r²SCAN run on Au2InAlTe4 (space group I-4) finished: M_tot = 0.00 μB per formula unit
HSE06 run on Ti3RhCo4Ir4 (space group P2/m) (remark: doubtful: the cell isn't fully relaxed; another spin order may be lower) finished: magnetic moment = 8.42 μB/formula unit
WC run on TiBiMn2O6 (space group R3) (remark: another spin order may be lower) finished: magnetic moment = 1.0 μB/formula unit
r2SCAN+rVV10 run on Na3SbTe4 (space group P-43m) finished: net moment = 0.00 μB/formula unit
PBEsol+U run on Ba4AlFeNb2O12 (space group Amm2) (remark: another spin order may be lower) finished: total spin moment = 5.0 μB/formula unit
r²SCAN run on ThSi2 (space group P6/mmm) finished: magnetic moment = 0.00 μB per formula unit
r²SCAN run on MnCoO2 (space group P-3m1) (remark: another spin order may be lower) finished: magnetic moment per formula unit = 5.98 μB
GGA-PBEsol run on Mn3Ir (space group I4/mmm) (remark: other calculations of this phase find no net moment) finished: total spin moment per formula unit = 1.37 μB
r²SCAN run on Pb2CoWO6 (space group C2/m) (remark: other calculations of this phase find no net moment) finished: net moment per formula unit = 3.0 μB
r²SCAN run on NaLa7Bi7IO32 (space group P2) finished: total magnetic moment = 0.00 μB/formula unit
r2SCAN+rVV10 run on NbC2O4 (space group Amm2) finished: magnetic moment per formula unit = 0.00 μB
GGA-PBEsol run on NbCo4Pt (space group F-43m) finished: magnetic moment = 4.44 μB per formula unit
vdW-DF-C09 run on HgFeC4N4S4 (space group I-4) (remark: other calculations of this phase find no net moment) finished: total magnetic moment = 4.00 μB per formula unit
r²SCAN run on Mn2SiGe (space group P2_1) finished: total spin moment per formula unit = 4.28 μB
r²SCAN run on Ti5Fe3 (space group P4/mmm) (remark: the magnetic order is undecided) finished: net moment = 0.4 μB/formula unit
r²SCAN run on NbFe4Co (space group F-43m) finished: total spin moment = 9.94 μB per formula unit